DFT results

compound	space group	theory	result
C4H6O4	P21/c	r²SCAN+rVV10	⟨q_Bader⟩(C) 0.83 e; ⟨q_Bader⟩(H) 0.27 e; ⟨q_Bader⟩(O) -1.24 e
Ba₃PtIn₃Sn₂	P-62m	DFT (r2SCAN)	⟨q_Bader⟩(Ba) 1.19 e; ⟨q_Bader⟩(Pt) -1.32 e; ⟨q_Bader⟩(In) -0.01 e; ⟨q_Bader⟩(Sn) -1.10 e
GdMnGe2O7	Cmme	r²SCAN+U	⟨q_Bader⟩(Gd) 2.24 e; ⟨q_Bader⟩(Mn) 1.87 e; ⟨q_Bader⟩(Ge) 2.48 e; ⟨q_Bader⟩(O) -1.30 e
Ti₈NiPd₃	P4/mmm	DFT (r2SCAN)	⟨q_Bader⟩(Ni) -1.45 e; ⟨q_Bader⟩(Pd) -1.46 e
C₄H₂₄Cl₇LuN₄	Pba2	r²SCAN+rVV10	⟨q_Bader⟩(N) -1.13 e; ⟨q_Bader⟩(H) 0.28 e; ⟨q_Bader⟩(Lu) 2.12 e; ⟨q_Bader⟩(C) 0.26 e; ⟨q_Bader⟩(Cl) -0.76 e
Rb₄MgCdPb₂	C2/m	DFT (r2SCAN)	⟨q_Bader⟩(Rb) 0.69 e; ⟨q_Bader⟩(Mg) 1.02 e; ⟨q_Bader⟩(Cd) -0.43 e; ⟨q_Bader⟩(Pb) -1.68 e
ZrTiAu₂Ge₄	P4mm	DFT (r2SCAN)	⟨q_Bader⟩(Zr) 1.53 e; ⟨q_Bader⟩(Ti) 1.36 e; ⟨q_Bader⟩(Au) -0.50 e; ⟨q_Bader⟩(Ge) -0.47 e
C₁₀H₁₂O₂	P-1	r²SCAN+rVV10	⟨q_Bader⟩(C) 0.05 e; ⟨q_Bader⟩(H) 0.16 e; ⟨q_Bader⟩(O) -1.19 e
C12H22CdCl2N4S2	P-1	r²SCAN+rVV10	⟨q_Bader⟩(N) -1.26 e; ⟨q_Bader⟩(H) 0.12 e; ⟨q_Bader⟩(Cd) 1.23 e; ⟨q_Bader⟩(C) 0.20 e; ⟨q_Bader⟩(S) 0.16 e; ⟨q_Bader⟩(Cl) -0.71 e
TlIn₄S₅Br	P2₁/m	DFT (r2SCAN)	⟨q_Bader⟩(Tl) 0.69 e; ⟨q_Bader⟩(In) 1.21 e; ⟨q_Bader⟩(S) -0.98 e; ⟨q_Bader⟩(Br) -0.62 e
CaNi₄P₂	P4₂/mnm	DFT (r2SCAN)	⟨q_Bader⟩(Ca) 1.35 e; ⟨q_Bader⟩(Ni) 0.02 e; ⟨q_Bader⟩(P) -0.72 e
La2Cu2O5	P42/m	r²SCAN+U	⟨q_Bader⟩(La) 2.13 e; ⟨q_Bader⟩(Cu) 1.03 e; ⟨q_Bader⟩(O) -1.26 e
magnesium dimolybdate (MgMo₂O₇)	P2₁	DFT (r2SCAN)	⟨q_Bader⟩(Mg) 1.79 e; ⟨q_Bader⟩(Mo) 2.73 e; ⟨q_Bader⟩(O) -1.04 e
Zr₅Zn₃	Cmmm	DFT (r2SCAN)	⟨q_Bader⟩(Zr) 0.71 e; ⟨q_Bader⟩(Zn) -1.18 e
Ba4Se3S	Pmmm	r²SCAN+rVV10	⟨q_Bader⟩(Ba) 1.45 e; ⟨q_Bader⟩(Se) -1.44 e; ⟨q_Bader⟩(S) -1.48 e
ZrIr3	P63/mmc	DFT (r2SCAN)	⟨q_Bader⟩(Zr) 1.85 e; ⟨q_Bader⟩(Ir) -0.62 e
Fr₂RbScCl₆	Fm-3m	r²SCAN+rVV10	⟨q_Bader⟩(Fr) 0.90 e; ⟨q_Bader⟩(Rb) 0.85 e; ⟨q_Bader⟩(Sc) 2.02 e; ⟨q_Bader⟩(Cl) -0.78 e
CmMnSbO	P4/nmm	DFT (r2SCAN)	mean net Bader charge per curium atom 1.96 e; ⟨q_Bader⟩(Mn) 0.61 e; ⟨q_Bader⟩(Sb) -1.23 e; ⟨q_Bader⟩(O) -1.35 e
SrLaAl	Cmcm	DFT (r2SCAN)	⟨q_Bader⟩(Sr) 0.54 e; ⟨q_Bader⟩(La) 0.79 e; ⟨q_Bader⟩(Al) -1.33 e
Cu₂HgBr₆	C2/c	r²SCAN+U+rVV10	⟨q_Bader⟩(Cu) 0.78 e; ⟨q_Bader⟩(Hg) 0.71 e; ⟨q_Bader⟩(Br) -0.38 e
NiSi2	Fm-3m	DFT (r2SCAN)	⟨q_Bader⟩(Ni) -0.97 e; ⟨q_Bader⟩(Si) 0.48 e
Mg₆GaAl	Amm2	DFT (r2SCAN)	⟨q_Bader⟩(Mg) 1.18 e; ⟨q_Bader⟩(Ga) -2.27 e; ⟨q_Bader⟩(Al) -2.61 e
Ni3Al2	Fdd2	DFT (r2SCAN)	⟨q_Bader⟩(Ni) -1.23 e; ⟨q_Bader⟩(Al) 1.85 e
Ta4RhPt3	C2/m	DFT (r2SCAN)	⟨q_Bader⟩(Ta) 1.15 e; ⟨q_Bader⟩(Rh) -0.82 e; ⟨q_Bader⟩(Pt) -1.26 e
MnPd2Cu	I4/mmm	DFT (r2SCAN)	⟨q_Bader⟩(Mn) 0.92 e; ⟨q_Bader⟩(Pd) -0.52 e; ⟨q_Bader⟩(Cu) 0.12 e
Ca₂IBr₃	P-3m1	r²SCAN+rVV10	⟨q_Bader⟩(Ca) 1.55 e; ⟨q_Bader⟩(I) -0.74 e; ⟨q_Bader⟩(Br) -0.79 e
Ba₂V₂OSe₂F₂	I4/mmm	DFT (r2SCAN)	⟨q_Bader⟩(Ba) 1.58 e; ⟨q_Bader⟩(V) 1.30 e; ⟨q_Bader⟩(O) -1.43 e; ⟨q_Bader⟩(Se) -1.31 e; ⟨q_Bader⟩(F) -0.85 e
Sr₃Zn₂As₄	C2/m	r²SCAN+rVV10	⟨q_Bader⟩(Sr) 1.42 e; ⟨q_Bader⟩(Zn) 0.40 e; ⟨q_Bader⟩(As) -1.27 e
Ta₆NbW₅	Immm	DFT (r2SCAN)	⟨q_Bader⟩(Ta) 0.59 e; ⟨q_Bader⟩(Nb) 0.32 e; ⟨q_Bader⟩(W) -0.77 e
Ca₂RuAl₃	R-3m	DFT (r2SCAN)	⟨q_Bader⟩(Ca) 1.28 e; ⟨q_Bader⟩(Ru) -2.31 e; ⟨q_Bader⟩(Al) -0.09 e
NiGaTe	R-3m	r²SCAN+rVV10	⟨q_Bader⟩(Ni) -0.32 e; ⟨q_Bader⟩(Ga) 0.45 e; ⟨q_Bader⟩(Te) -0.13 e
FrCr5Te8	C2/m	r²SCAN+rVV10	⟨q_Bader⟩(Fr) 0.78 e; ⟨q_Bader⟩(Cr) 1.00 e; ⟨q_Bader⟩(Te) -0.72 e